When BaBiCdK2Sb (I212121) is calculated with SevenNet-l3i5 (machine-learned potential), the bulk modulus is 13 GPa.

When Ag3AsSe4 (P-43m) is calculated with PBEsol, the lowest zone-center optical phonon frequency (negative if imaginary) is 14.36 cm⁻¹.

When Cl6Cs2HgSn (R-3) (lattice fixed to that of Cs2SnHgBr6) is calculated with r2SCAN, the lowest zone-center optical phonon frequency (negative if imaginary) is -72.10 cm⁻¹.

We ran r2SCAN on V2AuC (R-3m) (remark: metallic, and in good metals electrons carry most of the heat) and found that its κ_el at room temperature from the Wiedemann–Franz relation is 39 W/m-K, its B/G is 1.98, its speed of sound (longitudinal) is 5.70 km/s, its S-wave velocity V_S is 3.14 km/s, its average acoustic velocity is 3.49 km/s, its Debye temperature (Θ_D) is 449 K and its glass limit of κ_lat is 1.2 W/m-K.

When K2MgTe2 (Ibam) is calculated with r2SCAN+rVV10, the avg. Bader vol. (K) is 24.2 Å^3, the avg. Bader vol. (Mg) is 7.2 Å^3 and the avg. Bader vol. (Te) is 64.4 Å^3.

We ran r2SCAN on LaPd5Y4 (P4/mmm) and found that its D(E_F) is 0.62 per eV per atom.

We ran r2SCAN on LaPaSe2 (R-3m) (remark: the magnetic order is undecided) and found that its maximum on-site magnetic moment is 1.07 Bohr magnetons, its saturation magnetization is 0.00 T, its magnitude of the spin polarization at the Fermi level is 0.00 % and its E(lowest non-FM order) − E(FM) is -2 meV per magnetic atom.

When Ga4LaPt (Cmcm) is calculated with r2SCAN, the C_abs/V of a small sphere in water (400–700 nm) is 14 μm²/μm³ and the C_abs/V of a small sphere in water (700–1350 nm) is 4.0 μm²/μm³.